DFT results

At the DFT (r2SCAN) level, AgF2Rb in No. 205 shows an E_form of -1.92 eV/atom.